CsLaHgS3 (Cmcm) by r2SCAN+rVV10 => energy above the convex hull 4 meV atom⁻¹, energy of cohesion 4.06 eV atom⁻¹, calculated density 5.21 g cm⁻³, spin-orbit-corrected formation energy per atom -1.572 eV atom⁻¹
MnGa2Br6Cl2 (C2/m) by r2SCAN+U+rVV10 => energy above the convex hull 9 meV atom⁻¹, calculated density 3.80 g cm⁻³
CsHo2Ag3Te5 (#63) by r2SCAN+rVV10 (remark: 4f levels left out) => energy above the convex hull 0.0 meV atom⁻¹, calculated density 7.02 g cm⁻³, spin-orbit-corrected formation energy per atom -1.023 eV atom⁻¹
AgCu2TeO6 (#15) by r2SCAN+U => energy above the convex hull 102 meV atom⁻¹, calculated density 5.61 g cm⁻³, spin-orbit-corrected formation energy per atom -0.737 eV atom⁻¹